Computed values

| Formula | Space group | Functional | Result |
|---|---|---|---|
| In6Al2PtO8 | Fm-3m | SevenNet-l3i5 (machine-learned potential) | cell volume V (68 atoms) 1029 Å³; volume per atom 15.14 Å³ |
| Ag2SbS3 | Imm2 | DFT (PBEsol) | volume of the conventional unit cell 274.6 Å³; number of formula units Z 2; volume per atom 22.88 Å³ |